r2SCAN meta-GGA run on Ba2AgZn4Al3 in P-4m2 (remark: metallic, and in good metals electrons carry most of the heat) finished: bulk over shear modulus = 2.08, longitudinal sound speed = 4.00 km/s, transverse sound speed = 2.17 km/s, mean sound speed = 2.42 km/s, Debye temperature = 254 K, minimum lattice thermal conductivity = 0.58 W/(m K)
r2SCAN meta-GGA run on CrFe2Rh in I-4m2 (remark: metallic, and in good metals electrons carry most of the heat) finished: bulk over shear modulus = 2.40, longitudinal sound speed = 5.44 km/s, transverse sound speed = 2.82 km/s, mean sound speed = 3.15 km/s, Debye temperature = 399 K, minimum lattice thermal conductivity = 1.1 W/(m K)
r2SCAN meta-GGA run on Er3Si3O10F in P2_1/c finished: bulk over shear modulus = 2.11, longitudinal sound speed = 6.05 km/s, transverse sound speed = 3.26 km/s, mean sound speed = 3.64 km/s, Debye temperature = 473 K, minimum lattice thermal conductivity = 1.3 W/(m K)
r2SCAN meta-GGA run on Sc3CrB7 in Cmcm (remark: metallic, and in good metals electrons carry most of the heat) finished: bulk over shear modulus = 1.00, longitudinal sound speed = 10.6 km/s, transverse sound speed = 6.95 km/s, mean sound speed = 7.61 km/s, Debye temperature = 1053 K, minimum lattice thermal conductivity = 2.9 W/(m K)
r2SCAN meta-GGA run on SrMg3Au2 in P6/mmm (remark: metallic, and in good metals electrons carry most of the heat) finished: bulk over shear modulus = 2.37, longitudinal sound speed = 3.62 km/s, transverse sound speed = 1.88 km/s, mean sound speed = 2.11 km/s, Debye temperature = 220 K, minimum lattice thermal conductivity = 0.51 W/(m K)
r2SCAN meta-GGA run on Ca5MgAu6 in Immm (remark: metallic, and in good metals electrons carry most of the heat) finished: bulk over shear modulus = 3.30, longitudinal sound speed = 3.07 km/s, transverse sound speed = 1.43 km/s, mean sound speed = 1.61 km/s, Debye temperature = 169 K, minimum lattice thermal conductivity = 0.41 W/(m K)
r2SCAN meta-GGA run on Sc6Mg2ON in Fm-3m (remark: metallic, and in good metals electrons carry most of the heat) finished: bulk over shear modulus = 1.30, longitudinal sound speed = 7.68 km/s, transverse sound speed = 4.73 km/s, mean sound speed = 5.22 km/s, Debye temperature = 591 K, minimum lattice thermal conductivity = 1.4 W/(m K)
r2SCAN meta-GGA run on Li2Nb4O11 in C2/c finished: bulk over shear modulus = 2.83, longitudinal sound speed = 6.94 km/s, transverse sound speed = 3.40 km/s, mean sound speed = 3.82 km/s, Debye temperature = 495 K, minimum lattice thermal conductivity = 1.5 W/(m K)
r2SCAN meta-GGA run on BaLaAl4 in F-43m (remark: metallic, and in good metals electrons carry most of the heat) finished: bulk over shear modulus = 1.41, longitudinal sound speed = 4.94 km/s, transverse sound speed = 2.98 km/s, mean sound speed = 3.30 km/s, Debye temperature = 342 K, minimum lattice thermal conductivity = 0.74 W/(m K)
r2SCAN meta-GGA run on AuPO4 in C2/c finished: bulk over shear modulus = 1.77, longitudinal sound speed = 3.18 km/s, transverse sound speed = 1.80 km/s, mean sound speed = 2.00 km/s, Debye temperature = 246 K, minimum lattice thermal conductivity = 0.64 W/(m K)
r2SCAN meta-GGA run on Sc5ZrRh6 in Cmmm (remark: metallic, and in good metals electrons carry most of the heat) finished: bulk over shear modulus = 3.33, longitudinal sound speed = 5.28 km/s, transverse sound speed = 2.45 km/s, mean sound speed = 2.76 km/s, Debye temperature = 320 K, minimum lattice thermal conductivity = 0.86 W/(m K)
r2SCAN meta-GGA run on Cr3N2 in R-3c (remark: metallic, and in good metals electrons carry most of the heat) finished: bulk over shear modulus = 1.57, longitudinal sound speed = 7.37 km/s, transverse sound speed = 4.32 km/s, mean sound speed = 4.79 km/s, Debye temperature = 666 K, minimum lattice thermal conductivity = 1.9 W/(m K)